rhombohedral boron nitride, P = 3 GPa
functional: r2SCAN+rVV10
remark: doubtful
c-axis lattice thermal conductivity at 300 K: 22.13 W/m-K
experiment: BN (hexagonal (α-BN), P63/mmc) at ambient pressure: thermal conductivity = 2.9 W/(m K) (along c)